Hf$_3$PN$_6$ [Cmc2$_1$, orthorhombic] by r²SCAN => field gradient Vzz (P) -0.87 ×10²¹ V/m², field gradient's asymmetry (P) 0.35
Cd$_2$AuGaTe$_4$ [I$\bar{4}$2m, tetragonal] by r2SCAN+rVV10 => field gradient Vzz (Te) 20.0 ×10²¹ V/m², field gradient's asymmetry (Te) 0.14
La2PuN4 [Pbam] by r²SCAN => field gradient Vzz (La) 10.7 ×10²¹ V/m², field gradient's asymmetry (La) 0.98, quadrupole coupling size (La) 53.2 MHz, highest NQR line (La) 10.2 MHz
SrYCu$_{10}$ [Pmmm, orthorhombic] by r²SCAN => field gradient Vzz (Sr) 6.96 ×10²¹ V/m², field gradient's asymmetry (Sr) 0.11, quadrupole coupling size (Sr) 51.3 MHz, highest NQR line (Sr) 8.54 MHz, field gradient Vzz (Y) 6.78 ×10²¹ V/m², field gradient's asymmetry (Y) 0.24
TeO3 [Pnna] by r²SCAN => field gradient Vzz (Te) -8.52 ×10²¹ V/m², field gradient's asymmetry (Te) 0.23
TaNb$_5$Sn$_2$ [P$\bar{4}$m2, tetragonal] by r²SCAN => field gradient Vzz (Ta) -2.17 ×10²¹ V/m², field gradient's asymmetry (Ta) 0.00, quadrupole coupling size (Ta) 166 MHz, highest NQR line (Ta) 35.7 MHz, field gradient Vzz (Sn) 1.77 ×10²¹ V/m², field gradient's asymmetry (Sn) 0.02
Hf$_3$NiPd$_3$As$_4$ [Pm, monoclinic] by r²SCAN => field gradient Vzz (Ni) 4.01 ×10²¹ V/m², field gradient's asymmetry (Ni) 0.32, quadrupole coupling size (Ni) 15.7 MHz, highest NQR line (Ni) 7.99 MHz
Ta$_3$PdAu [I4mm, tetragonal] by r²SCAN => field gradient Vzz (Pd) -6.34 ×10²¹ V/m², field gradient's asymmetry (Pd) 0.00, quadrupole coupling size (Pd) 101 MHz, highest NQR line (Pd) 30.3 MHz
GdHg3 [P63/mmc] by r²SCAN => field gradient Vzz (Gd) 3.38 ×10²¹ V/m², field gradient's asymmetry (Gd) 0.00, quadrupole coupling size (Gd) 104 MHz, highest NQR line (Gd) 51.9 MHz
LuOBr [P4/nmm, tetragonal] by r2SCAN+rVV10 => field gradient Vzz (Lu) 19.4 ×10²¹ V/m², field gradient's asymmetry (Lu) 0.00, quadrupole coupling size (Lu) 1638 MHz, highest NQR line (Lu) 351 MHz, field gradient Vzz (O) 1.13 ×10²¹ V/m², field gradient's asymmetry (O) 0.00
Rb$_2$MnSnSe$_4$ [Fddd, orthorhombic] by r2SCAN+rVV10 => field gradient Vzz (Rb) 2.39 ×10²¹ V/m², field gradient's asymmetry (Rb) 0.97, quadrupole coupling size (Rb) 7.73 MHz, highest NQR line (Rb) 4.43 MHz, field gradient Vzz (Mn) -0.47 ×10²¹ V/m², field gradient's asymmetry (Mn) 0.24
Ba$_3$ZrNb$_5$O$_{12}$ [P4/nmm, tetragonal] by r²SCAN => field gradient Vzz (Zr) -5.34 ×10²¹ V/m², field gradient's asymmetry (Zr) 0.00, quadrupole coupling size (Zr) 22.7 MHz, highest NQR line (Zr) 6.82 MHz
LiEu$_4$(CN$_2$)$_3$I$_3$ [P6$_3$/mmc, hexagonal] by r²SCAN => field gradient Vzz (N) 1.50 ×10²¹ V/m², field gradient's asymmetry (N) 0.28, quadrupole coupling size (N) 0.741 MHz, highest NQR line (N) 0.607 MHz, field gradient Vzz (I) -1.15 ×10²¹ V/m², field gradient's asymmetry (I) 0.21
WIrPt [Imm2, orthorhombic] by r²SCAN => field gradient Vzz (W) 4.81 ×10²¹ V/m²
CoRhIO$_6$ [P$\bar{3}$1c, trigonal] by r²SCAN => field gradient Vzz (Co) 8.97 ×10²¹ V/m², field gradient's asymmetry (Co) 0.00, quadrupole coupling size (Co) 91.1 MHz, highest NQR line (Co) 19.5 MHz, field gradient Vzz (Rh) -2.43 ×10²¹ V/m², field gradient's asymmetry (Rh) 0.00
Ca$_2$CoNpO$_6$ [P2$_1$/c, monoclinic] by r2SCAN+U => field gradient Vzz (Ca) -2.40 ×10²¹ V/m², field gradient's asymmetry (Ca) 0.60, quadrupole coupling size (Ca) 2.36 MHz, highest NQR line (Ca) 0.488 MHz, field gradient Vzz (Co) 9.69 ×10²¹ V/m², field gradient's asymmetry (Co) 0.31
MoIr$_5$ [P$\bar{6}$2m, hexagonal] by r²SCAN => field gradient Vzz (Mo) 1.26 ×10²¹ V/m², field gradient's asymmetry (Mo) 0.00, quadrupole coupling size (Mo) 0.669 MHz, highest NQR line (Mo) 0.201 MHz
Cs$_2$RbP$_2$ [C2/c, monoclinic] by r2SCAN+rVV10 => field gradient Vzz (Cs) -7.35 ×10²¹ V/m², field gradient's asymmetry (Cs) 0.89, quadrupole coupling size (Cs) 0.610 MHz, highest NQR line (Cs) 0.119 MHz, field gradient Vzz (Rb) -5.18 ×10²¹ V/m², field gradient's asymmetry (Rb) 0.60
NiPdAs4 [P21/c] by r²SCAN => field gradient Vzz (Ni) -2.42 ×10²¹ V/m², field gradient's asymmetry (Ni) 0.26, quadrupole coupling size (Ni) 9.50 MHz, highest NQR line (Ni) 4.80 MHz
Rb$_2$BaCdBr$_6$ [P2$_1$/c, monoclinic] by r2SCAN+rVV10 => field gradient Vzz (Rb) -1.96 ×10²¹ V/m², field gradient's asymmetry (Rb) 0.30, quadrupole coupling size (Rb) 6.32 MHz, highest NQR line (Rb) 3.21 MHz, field gradient Vzz (Ba) 1.52 ×10²¹ V/m², field gradient's asymmetry (Ba) 0.28
Mg14ZnCrO16 [Pmmm] by r2SCAN+U => field gradient Vzz (Zn) -4.13 ×10²¹ V/m², field gradient's asymmetry (Zn) 0.60, quadrupole coupling size (Zn) 12.2 MHz, highest NQR line (Zn) 3.44 MHz, field gradient Vzz (Cr) -8.73 ×10²¹ V/m², field gradient's asymmetry (Cr) 0.86
Cs$_2$Gd$_2$Se$_3$S [P3m1, trigonal] by r2SCAN+rVV10 => field gradient Vzz (S) -0.56 ×10²¹ V/m², field gradient's asymmetry (S) 0.02, quadrupole coupling size (S) 0.934 MHz, highest NQR line (S) 0.467 MHz
tetragonal ZrFePt2 [I4/mmm, tetragonal] by r²SCAN => field gradient Vzz (Zr) -2.36 ×10²¹ V/m², field gradient's asymmetry (Zr) 0.00, quadrupole coupling size (Zr) 10.1 MHz, highest NQR line (Zr) 3.02 MHz, field gradient Vzz (Fe) 6.87 ×10²¹ V/m², field gradient's asymmetry (Fe) 0.00
Sb$_2$Br$_9$ [P$\bar{3}$m1, trigonal] by r2SCAN+rVV10 => field gradient Vzz (Sb) -0.14 ×10²¹ V/m², field gradient's asymmetry (Sb) 0.00, quadrupole coupling size (Sb) 1.89 MHz, highest NQR line (Sb) 0.567 MHz